Rh (Fm-3m)
functional: PBEsol
volume of the conventional unit cell (4 atoms): 53.98 Å³